{"compound": "Na4Cr5O10", "space_group": "C2/m", "method": "r²SCAN+U", "unit cell volume (38 atoms) [Å³]": 403.6}
{"compound": "BaSr3Sb2O", "space_group": "I4mm", "method": "r²SCAN", "unit cell volume (Z = 2) [Å³]": 449.5}